According to rev-vdW-DF2, WMnSe4 in C2/m (remark: another spin order may be lower) has a total magnetic moment of 2.00 μB per formula unit. According to r2SCAN, InTa4Se8 in R3m (remark: the magnetic order is undecided) has a magnetic moment per formula unit of 1.00 μB. According to mBEEF, CrCo5 in P4/mmm (remark: another spin order may be lower) has a net moment per formula unit of 7.90 μB. At the r2SCAN+rVV10 level, Hf2O3Se in P4/nmm shows a magnetic moment of 0.00 μB/formula unit. According to HSE06, LaLuSc2Te6 in Cmc2_1 has a total magnetic moment of 0.00 μB/formula unit. According to r2SCAN+rVV10, Li3Ga2C3 in P-3m1 has a magnetic moment of 0.00 μB/formula unit. According to r2SCAN, Y3Ni3Ga8 in Immm has a magnetic moment of 0.00 μB per formula unit. According to r2SCAN, CsNb3O7 in Pnma (remark: the magnetic order is undecided) has a net moment of 2.00 μB/formula unit. According to r2SCAN+U, Fe5(PO4)4 in P-1 (remark: the magnetic order is undecided) has a magnetic moment of 2.0 μB per formula unit. According to r2SCAN, KGd5S6 in P-3m1 has a net magnetic moment of 7.2 μB/formula unit. According to r2SCAN, K2BiNbO6 in Amm2 has a total spin moment per formula unit of 0.00 μB. At the r2SCAN level, Ag6SbF12 in R-3 shows a total spin moment of 1.00 μB/formula unit. At the r2SCAN level, Mn3AsCl2Br in Pm (remark: another spin order may be lower) shows a net magnetic moment per formula unit of 14.80 μB. According to r2SCAN, Eu3(BO3)2 in C2/c has a total magnetic moment per formula unit of 21.00 μB. According to HSE06, LaV2Al20 in Fd-3m has a magnetic moment of 0.00 μB per formula unit. According to r2SCAN, CoCuAl in P3m1 (remark: doubtful; another spin order may be lower) has a total magnetic moment per formula unit of 1.42 μB. According to HSE06, BaY2Si3O10 in P2_1/m has a total magnetic moment per formula unit of 0.00 μB. According to r2SCAN, MnCo2Zn3 in Cmmm (remark: another spin order may be lower) has a net moment of 6.20 μB per formula unit. According to HSE03, Co2Ag2Sn3 in Amm2 (remark: another spin order may be lower) has a total spin moment of 3.37 μB per formula unit. According to r2SCAN, HfVRh4Zn2 in P4/mmm has a magnetic moment per formula unit of 0.9 μB. According to r2SCAN, CaPm2O4 in Pbam (remark: 4f moments left out) has a magnetic moment of 0.00 μB/formula unit. According to r2SCAN+rVV10, Sr5As2P6 in C2/m has a net magnetic moment of 0.00 μB/formula unit. According to PBEsol, ZrCoPtAl in F-43m (remark: another spin order may be lower) has a total magnetic moment per formula unit of 1.33 μB. At the rev-vdW-DF2 level, VPtS4 in P2/m (remark: another spin order may be lower) shows a net magnetic moment of 1.04 μB/formula unit. According to MGGAC, FeCo4Ni2Pd in Pm (remark: another spin order may be lower) has a total spin moment of 12.22 μB per formula unit. According to r2SCAN, UFe4Al8 in I4/mmm has a total magnetic moment of 2.1 μB/formula unit. At the r2SCAN+rVV10 level, Bi4O5I2 in P21/c shows a net moment of 0.00 μB per formula unit. At the r2SCAN+rVV10 level, NiPdF8 in C2 shows a magnetic moment of 0.00 μB/formula unit. At the r2SCAN level, Nb4Ni3Si4 in Pm shows a magnetic moment per formula unit of 0.00 μB. At the r2SCAN level, NiBF5 in P4/n shows a magnetic moment of 0.00 μB/formula unit. According to r2SCAN, Na2CrO3 in Cmc2_1 (remark: the magnetic order is undecided) has a total spin moment of 2.00 μB per formula unit. At the WC level, Ti3In2 in R-3m (remark: other calculations of this phase find no net moment) shows a total magnetic moment per formula unit of 1.3 μB.